DFT results

KSrTaO4 (Cmcm)
functional: DFT-HSE06
volume of the conventional unit cell (Z = 4): 421.1 Å³
volume per atom: 15.04 Å³

CoNi5Si3 (Pnma)
functional: DFT-r2SCAN
unit-cell volume: 381.2 Å³
number of atoms in the cell: 36
volume per atom: 10.59 Å³

GaAlSTeSe (P1)
functional: PET-OMAD-S (machine-learned potential)
unit cell volume (10 atoms): 259.0 Å³
volume per atom: 25.90 Å³

BiNbO4 (bismuth orthoniobate) (Cc)
functional: DFT-r2SCAN
cell volume: 437.0 Å³
number of atoms in the cell: 24

BaCuO4 (P-1)
functional: DFT-PBEsol
unit cell volume (Z = 2): 169.6 Å³
volume per atom: 14.13 Å³

TaSi3C4 (P3m1)
functional: DFT-PBE
volume of the unit cell (16 atoms): 183.3 Å³

PtAu (R-3m)
functional: DFT-r2SCAN
unit-cell volume (hexagonal axes, Z = 3): 98.07 Å³

Na3Mg2P5O16 (P2/c)
functional: DFT-r2SCAN
cell volume: 659.4 Å³
number of formula units Z: 2